Calculated properties

## CrNbC2 in Pmm2
MS-PBEl results
conventional cell volume: 39.66 Å³
number of atoms in the cell: 4
volume per atom: 9.916 Å³